First-principles data

AlGaSb2 (R3m) by PBE → unit cell volume (hexagonal axes) 361.6 Å³, number of formula units Z 3
MoPd5Si4 (P4/mmm) by MS-B86bl → cell volume V (Z = 1) 139.9 Å³
NiCaBa (P21/m) by GAM → cell volume (Z = 2) 217.1 Å³
Ba3Sr2CdO6 (Pmmm) by PBE+D3 → cell volume V 224.7 Å³, number of atoms in the cell 12, volume per atom 18.73 Å³
AgBSe2 (I-42d) by HSEsol → volume of the conventional unit cell (Z = 4) 295.8 Å³, volume per atom 18.49 Å³
Nb4Rh2Te13 (C2/m) by r2SCAN+rVV10 → cell volume (38 atoms) 1064 Å³
L12 AuAg3 by PET-OMat-S (machine-learned potential) → volume of the conventional unit cell (4 atoms) 71.26 Å³, volume per atom 17.81 Å³
Zn2CdMg3Se6 (Cm) by HSE06 → volume of the conventional unit cell (24 atoms) 615.5 Å³
TmScB2O6 (R-3) by r2SCAN → unit cell volume (hexagonal axes, Z = 3) 319.2 Å³, volume per atom 10.64 Å³
ScInGe2O7 (C2) by r2SCAN+rVV10 → unit cell volume (22 atoms) 277.5 Å³, volume per atom 12.61 Å³
CsRbPb2Bi2 (Imm2) by PBEsol → cell volume 461.7 Å³, number of formula units Z 2, volume per atom 38.47 Å³
ordered Mg0.5Cd0.5CuO2 (R3m) by r2SCAN → unit cell volume (hexagonal axes, 24 atoms) 300.7 Å³
ordered Ta0.5Nb0.5WS4 (Pmm2) by r2SCAN+D3(BJ) → unit-cell volume 224.0 Å³, number of atoms in the cell 12
Cu3Pt2 (R-3m) by MACE-MPA-0 (machine-learned potential) → unit cell volume (hexagonal axes, Z = 3) 205.7 Å³, volume per atom 13.71 Å³
Be2(BO3)Br (C2) by r2SCAN+rVV10 → cell volume V (14 atoms) 184.8 Å³
Ta4Nb3W (P4/mmm) by r2SCAN → volume of the conventional unit cell 141.7 Å³, number of formula units Z 1